Computed values

carbon-hydrogen glass (64 at.% C and 36 at.% H, density 2.627 g/cm³); r²SCAN+rVV10 (remark: a learned potential made the glass; the glass is under strong stress); harmonic heat capacity (500 K) 1.46 J/(g K); harmonic heat capacity (600 K) 1.72 J/(g K)